According to r2SCAN+rVV10 with HSE06 band edges, Ca_i in Ba2CaBi2 in Cmc21 (remark: further charges may be stable) has a (2+/+) defect level above the top of the valence band of 1.28 eV, a (2+/+) defect level below the bottom of the conduction band of 0.09 eV, a (+/0) defect level above the top of the valence band of 1.34 eV and a (+/0) defect level below the bottom of the conduction band of 0.02 eV.
According to r2SCAN+rVV10, Eu3Ga2As4 in C2/c has an electric field gradient (EFG) V_zz at gallium nuclei of -1.25 ×10²¹ V/m², a η_Q(Ga) of 0.90, an unsigned quadrupole coupling constant (QCC) of Ga of 5.18 MHz and a highest Ga NQR frequency of 2.91 MHz.
According to MVS, Tb2CuInC in P4/mmm has a magnetic moment of 2.52 Bohr magnetons per atom.
At the r2SCAN+U level, BaMn2O(PO4)2 in C2 shows an elastic stiffness C44 of 28.3 GPa, an elastic stiffness C55 of 39.9 GPa, an elastic stiffness C66 of 46.7 GPa, an elastic stiffness C15 of -11.8 GPa, an elastic stiffness C25 of 5.1 GPa and an elastic stiffness C35 of -10.2 GPa.
At the DFT-HSE06 level, PdPtAuZn in P4/mmm (2 + 2 superlattice) shows a theoretical bandgap energy of 0.00 eV.
According to DFT-HSE06, holes trapped by the film itself in amorphous SrTiO3 (mean over sites) (remark: this method failed its lab check; a learned potential made the glass) has a (2+/+) defect level above the top of the valence band of 1.62 eV, a (2+/+) defect level below the bottom of the conduction band of 3.19 eV, a (+/0) defect level above the top of the valence band of 0.97 eV, a (+/0) defect level below the bottom of the conduction band of 3.84 eV, a (2+/0) defect level above the top of the valence band of 1.29 eV and a (2+/0) defect level below the bottom of the conduction band of 3.51 eV.
At the DFT-r2SCAN level, 6H-barium ruthenate shows a density of 7.07 g/cm^3, a formation energy with respect to competing phases of -27 meV per atom, a cohesion energy of 5.42 eV atom⁻¹ and a Fermi-level density of states of 0.24 per eV per atom.
According to BEEF-vdW, the (111) surface plane of Fr2PdBr6 in Fm-3m (6.2 Å film) (remark: doubtful: it includes the strain energy of another functional's geometry) has a surface energy γ of 0.12 J m⁻².
At the r2SCAN+U+rVV10 level, Fe(BF4)3 in P63/m shows a magnetic moment of 0.00 Bohr magnetons per atom.
According to DFT-r2SCAN, SrPd3Au9 in C2/m has a Sr 4d partial density of states at the Fermi level per eV per Sr atom of 0.21, a Pd 4d partial density of states at the Fermi level per eV per Pd atom of 0.32 and an Au 5d partial density of states at the Fermi level per eV per Au atom of 0.095.
At the r2SCAN+U level, Cu2CoB2O6 in P21/c shows an average partial charge on copper by Bader partitioning of 1.23 e, an average partial charge on cobalt by Bader partitioning of 1.46 e, an average partial charge on boron by Bader partitioning of 2.41 e and an average partial charge on oxygen by Bader partitioning of -1.46 e.
At the DD-RSH-CAM level, V_P in La2AgP2O in C2/m (site 4i at 0.45 0 0.55) shows a (+/0) defect level above the top of the valence band of 0.51 eV and a (+/0) defect level below the bottom of the conduction band of 0.00 eV.